First-principles data

## CsGeTaS₅ [P1̄, triclinic], electrons
HSE06 + spin-orbit coupling results
peak τ-scaled power factor σS²/τ at 300 K: 9.8 ×10¹⁰ W/(m K² s)
peak τ-scaled power factor σS²/τ at 600 K: 20 ×10¹⁰ W/(m K² s)
peak τ-scaled power factor σS²/τ at 900 K: 27 ×10¹⁰ W/(m K² s)

## K₂AgBi [Cmcm, orthorhombic], electrons
HSE06 + spin-orbit coupling results
peak τ-scaled power factor σS²/τ at 300 K: 3.4 ×10¹⁰ W/(m K² s)
peak τ-scaled power factor σS²/τ at 600 K: 19 ×10¹⁰ W/(m K² s)
peak τ-scaled power factor σS²/τ at 900 K: 44 ×10¹⁰ W/(m K² s)

## AgAuP₃ [C2/m, monoclinic], electrons
HSE06 + spin-orbit coupling results
maximum PF/τ at 300 K with a Seebeck coefficient of at least 100 μV/K in magnitude: 3.5 ×10¹⁰ W/(m K² s)
maximum PF/τ at 600 K with a Seebeck coefficient of at least 100 μV/K in magnitude: 9.3 ×10¹⁰ W/(m K² s)
maximum PF/τ at 900 K with a Seebeck coefficient of at least 100 μV/K in magnitude: 33 ×10¹⁰ W/(m K² s)

## Al₂SbAs [P4̄m2, tetragonal], holes
HSE06 + spin-orbit coupling results
maximum PF/τ at 300 K with a Seebeck coefficient of at least 100 μV/K in magnitude: 5.7 ×10¹⁰ W/(m K² s)
maximum PF/τ at 600 K with a Seebeck coefficient of at least 100 μV/K in magnitude: 23 ×10¹⁰ W/(m K² s)

## LaLuO₃ [R3̄, rhombohedral], holes
r2SCAN + spin-orbit coupling results
peak τ-scaled power factor σS²/τ at 300 K: 17 ×10¹⁰ W/(m K² s)
peak τ-scaled power factor σS²/τ at 600 K: 17 ×10¹⁰ W/(m K² s)
peak τ-scaled power factor σS²/τ at 900 K: 15 ×10¹⁰ W/(m K² s)

## BaSe₂F₁₀ [C2/c, monoclinic], holes
HSE06 + spin-orbit coupling results
peak τ-scaled power factor σS²/τ at 300 K: 19 ×10¹⁰ W/(m K² s)
peak τ-scaled power factor σS²/τ at 600 K: 21 ×10¹⁰ W/(m K² s)
peak τ-scaled power factor σS²/τ at 900 K: 19 ×10¹⁰ W/(m K² s)

## Ca₂MgAsP [Cmc2₁, orthorhombic], electrons
r2SCAN + spin-orbit coupling results
maximum PF/τ at 300 K with a Seebeck coefficient of at least 100 μV/K in magnitude: 4.4 ×10¹⁰ W/(m K² s)
maximum PF/τ at 600 K with a Seebeck coefficient of at least 100 μV/K in magnitude: 15 ×10¹⁰ W/(m K² s)

## Mg₂SeS [I4̄2d, tetragonal], electrons
r2SCAN + spin-orbit coupling results
maximum PF/τ at 300 K with a Seebeck coefficient of at least 100 μV/K in magnitude: 2.0 ×10¹⁰ W/(m K² s)
maximum PF/τ at 600 K with a Seebeck coefficient of at least 100 μV/K in magnitude: 6.7 ×10¹⁰ W/(m K² s)

## Ba₃ZnPtO₆ [R3̄c, rhombohedral], electrons
HSE06 + spin-orbit coupling results
remark: The electrons are so heavy that they may hop rather than move in bands, which the calculation assumes
peak τ-scaled power factor σS²/τ at 300 K: 11 ×10¹⁰ W/(m K² s)
peak τ-scaled power factor σS²/τ at 600 K: 15 ×10¹⁰ W/(m K² s)
peak τ-scaled power factor σS²/τ at 900 K: 15 ×10¹⁰ W/(m K² s)

## CuAlTe2 [I-42d], holes
r2SCAN + spin-orbit coupling results
maximum PF/τ at 600 K with a Seebeck coefficient of at least 100 μV/K in magnitude: 21 ×10¹⁰ W/(m K² s)

## Ti₃GeO₈ [C222, orthorhombic], electrons
HSE06 + spin-orbit coupling results
peak τ-scaled power factor σS²/τ at 300 K: 9.8 ×10¹⁰ W/(m K² s)
peak τ-scaled power factor σS²/τ at 600 K: 21 ×10¹⁰ W/(m K² s)
peak τ-scaled power factor σS²/τ at 900 K: 30 ×10¹⁰ W/(m K² s)

## Cu₃TaTeSe₂S [Cm, monoclinic], holes
r2SCAN + spin-orbit coupling results
maximum PF/τ at 300 K with a Seebeck coefficient of at least 100 μV/K in magnitude: 3.7 ×10¹⁰ W/(m K² s)

## TiNbSbO6 [P-1], holes
HSE06 + spin-orbit coupling results
peak τ-scaled power factor σS²/τ at 300 K: 8.0 ×10¹⁰ W/(m K² s)
peak τ-scaled power factor σS²/τ at 600 K: 16 ×10¹⁰ W/(m K² s)
peak τ-scaled power factor σS²/τ at 900 K: 20 ×10¹⁰ W/(m K² s)

## Ag2HgSnS4 [Pmn21], holes
r2SCAN + spin-orbit coupling results
remark: The undoped crystal's own electrons and holes change the coefficient by 10 μV/K or more up to 10¹⁹ per cm³ at 600 K and up to 10¹⁹ at 900 K, and the second set's often at heavier doping and lower temperature too. Those values, of which some even have their sign reversed, hang on the gap, and on giving electrons and holes the same relaxation time. r2SCAN usually makes a gap too narrow. HSE06 gives these bands a gap of 1.04 eV
peak τ-scaled power factor σS²/τ at 300 K: 7.8 ×10¹⁰ W/(m K² s)
peak τ-scaled power factor σS²/τ at 600 K: 25 ×10¹⁰ W/(m K² s)
peak τ-scaled power factor σS²/τ at 900 K: 40 ×10¹⁰ W/(m K² s)

## 2H-MoTe₂ [P6₃/mmc, hexagonal], holes
r2SCAN + spin-orbit coupling results
remark: The undoped crystal's own electrons and holes change the coefficient by 10 μV/K or more up to 10¹⁹ per cm³ at 900 K, and the second set's often at heavier doping and lower temperature too. Those values, of which some even have their sign reversed, hang on the gap, and on giving electrons and holes the same relaxation time. r2SCAN usually makes a gap too narrow. HSE06 gives these bands a gap of 1.15 eV
peak τ-scaled power factor σS²/τ at 300 K: 12 ×10¹⁰ W/(m K² s)
peak τ-scaled power factor σS²/τ at 600 K: 28 ×10¹⁰ W/(m K² s)
peak τ-scaled power factor σS²/τ at 900 K: 48 ×10¹⁰ W/(m K² s)

## PtP₂O₇ [P2₁/c, monoclinic], electrons
r2SCAN + spin-orbit coupling results
peak τ-scaled power factor σS²/τ at 300 K: 11 ×10¹⁰ W/(m K² s)
peak τ-scaled power factor σS²/τ at 600 K: 28 ×10¹⁰ W/(m K² s)
peak τ-scaled power factor σS²/τ at 900 K: 41 ×10¹⁰ W/(m K² s)

## MgAl₂Te₃Se [P1, triclinic], holes
r2SCAN + spin-orbit coupling results
maximum PF/τ at 300 K with a Seebeck coefficient of at least 100 μV/K in magnitude: 14 ×10¹⁰ W/(m K² s)

## Cs₂RbBiF₆ [Fm3̄m, cubic], holes
r2SCAN + spin-orbit coupling results
peak τ-scaled power factor σS²/τ at 300 K: 15 ×10¹⁰ W/(m K² s)
peak τ-scaled power factor σS²/τ at 600 K: 17 ×10¹⁰ W/(m K² s)
peak τ-scaled power factor σS²/τ at 900 K: 14 ×10¹⁰ W/(m K² s)

## NbVO₅ [P4/nmm, tetragonal], holes
HSE06 + spin-orbit coupling results
peak τ-scaled power factor σS²/τ at 300 K: 31 ×10¹⁰ W/(m K² s)
peak τ-scaled power factor σS²/τ at 600 K: 57 ×10¹⁰ W/(m K² s)
peak τ-scaled power factor σS²/τ at 900 K: 72 ×10¹⁰ W/(m K² s)

## Ge₄Se₃S [P1̄, triclinic], holes
r2SCAN + spin-orbit coupling results
remark: The undoped crystal's own electrons and holes change the coefficient by 10 μV/K or more up to 10¹⁸ per cm³ at 900 K, and the second set's often at heavier doping and lower temperature too. Those values hang on the gap, and on giving electrons and holes the same relaxation time. r2SCAN usually makes a gap too narrow. HSE06 gives these bands a gap of 1.43 eV
maximum PF/τ at 300 K with a Seebeck coefficient of at least 100 μV/K in magnitude: 11 ×10¹⁰ W/(m K² s)

## Hg₂BeTe₃ [Cmc2₁, orthorhombic], holes
r2SCAN + spin-orbit coupling results
remark: The undoped crystal's own electrons and holes change the coefficient by 10 μV/K or more up to 10¹⁸ per cm³ at 900 K, and the second set's often at heavier doping and lower temperature too. Those values hang on the gap, and on giving electrons and holes the same relaxation time. r2SCAN usually makes a gap too narrow. HSE06 gives these bands a gap of 0.93 eV
peak τ-scaled power factor σS²/τ at 300 K: 3.7 ×10¹⁰ W/(m K² s)
peak τ-scaled power factor σS²/τ at 600 K: 12 ×10¹⁰ W/(m K² s)
peak τ-scaled power factor σS²/τ at 900 K: 21 ×10¹⁰ W/(m K² s)

## HfGeSe [P4/nmm, tetragonal], holes
HSE06 + spin-orbit coupling results
peak τ-scaled power factor σS²/τ at 300 K: 70 ×10¹⁰ W/(m K² s)

## RhSbP [P2₁/c, monoclinic], holes
HSE06 + spin-orbit coupling results
peak τ-scaled power factor σS²/τ at 300 K: 19 ×10¹⁰ W/(m K² s)
peak τ-scaled power factor σS²/τ at 600 K: 56 ×10¹⁰ W/(m K² s)
peak τ-scaled power factor σS²/τ at 900 K: 89 ×10¹⁰ W/(m K² s)

## BiMgO₃ [P2₁/c, monoclinic], electrons
r2SCAN + spin-orbit coupling results
peak τ-scaled power factor σS²/τ at 300 K: 14 ×10¹⁰ W/(m K² s)
peak τ-scaled power factor σS²/τ at 600 K: 36 ×10¹⁰ W/(m K² s)
peak τ-scaled power factor σS²/τ at 900 K: 52 ×10¹⁰ W/(m K² s)